DFT results

## Ba2Pd6AuP in C2/m
r2SCAN meta-GGA results
distance to the convex hull: 27 meV atom⁻¹
E_coh: 4.20 eV atom⁻¹
DOS at E_F: 0.30 per eV per atom
Sommerfeld constant without mass enhancement: 7.1 mJ/(mol K²)
calculated density: 8.74 g/cc
formation energy with SOC: -0.655 eV atom⁻¹

## SrCa7Mn7TiO23 in P1
r2SCAN+U results
distance to the convex hull: 46 meV atom⁻¹
DOS at E_F: 0.08 per eV per atom
Sommerfeld constant without mass enhancement: 7.4 mJ/(mol K²)
calculated density: 4.53 g/cc

## Hf5FeCo4 in P4/mmm
r2SCAN meta-GGA results
distance to the convex hull: 11 meV atom⁻¹
E_coh: 5.90 eV atom⁻¹
DOS at E_F: 0.41 per eV per atom
Sommerfeld constant without mass enhancement: 9.8 mJ/(mol K²)
calculated density: 12.41 g/cc
formation energy with SOC: -0.369 eV atom⁻¹

## BaLaNi2Sb2 in P-3m1
r2SCAN+rVV10 results
distance to the convex hull: 74 meV atom⁻¹
E_coh: 4.50 eV atom⁻¹
DOS at E_F: 0.38 per eV per atom
Sommerfeld constant without mass enhancement: 5.28 mJ/(mol K²)
calculated density: 6.89 g/cc
formation energy with SOC: -0.853 eV atom⁻¹

## Fe2SbAs3 in Pm
r2SCAN meta-GGA results
distance to the convex hull: 61 meV atom⁻¹
E_coh: 3.46 eV atom⁻¹
DOS at E_F: 0.21 per eV per atom
Sommerfeld constant without mass enhancement: 2.94 mJ/(mol K²)
calculated density: 7.38 g/cc
formation energy with SOC: -0.041 eV atom⁻¹

## Ac2Zn6Si3 in P-62m
r2SCAN meta-GGA results
distance to the convex hull: 12 meV atom⁻¹
E_coh: 3.12 eV atom⁻¹
DOS at E_F: 0.10 per eV per atom
Sommerfeld constant without mass enhancement: 2.5 mJ/(mol K²)
calculated density: 7.14 g/cc
formation energy with SOC: -0.404 eV atom⁻¹

## YZnGa2Al in I-4m2
r2SCAN meta-GGA results
distance to the convex hull: 16 meV atom⁻¹
E_coh: 3.45 eV atom⁻¹
DOS at E_F: 0.41 per eV per atom
Sommerfeld constant without mass enhancement: 4.80 mJ/(mol K²)
calculated density: 5.80 g/cc

## CaY2Te3 in Immm
r2SCAN+rVV10 results
distance to the convex hull: 35 meV atom⁻¹
E_coh: 4.73 eV atom⁻¹
DOS at E_F: 0.43 per eV per atom
Sommerfeld constant without mass enhancement: 6.12 mJ/(mol K²)
calculated density: 5.62 g/cc
formation energy with SOC: -1.650 eV atom⁻¹

## Cs2Pu3O6 in C2/m
r2SCAN meta-GGA results
distance to the convex hull: 35 meV atom⁻¹
E_coh: 5.45 eV atom⁻¹
DOS at E_F: 0.39 per eV per atom
Sommerfeld constant without mass enhancement: 10.0 mJ/(mol K²)
calculated density: 7.81 g/cc
formation energy with SOC: -2.895 eV atom⁻¹

## KSrFeCmO6 in F-43m
r2SCAN+U results
distance to the convex hull: 78 meV atom⁻¹
DOS at E_F: 0.04 per eV per atom
Sommerfeld constant without mass enhancement: 0.11 ×10⁻⁴ k_B/K per atom
calculated density: 6.60 g/cc
M_tot: 9 μB per formula unit
formation energy with SOC: -2.312 eV atom⁻¹

## NdCo9Ga4 in I4/mcm
r2SCAN meta-GGA results
distance to the convex hull: 56 meV atom⁻¹
DOS at E_F: 0.84 per eV per atom
Sommerfeld constant without mass enhancement: 27.6 mJ/(mol K²)
calculated density: 8.46 g/cc
net magnetisation without the 4f contribution: 13.75 μB per formula unit

## Y3GeS2 in P-3m1
r2SCAN meta-GGA results
distance to the convex hull: 64 meV atom⁻¹
E_coh: 5.57 eV atom⁻¹
DOS at E_F: 0.29 per eV per atom
Sommerfeld constant without mass enhancement: 4.08 mJ/(mol K²)
calculated density: 4.89 g/cc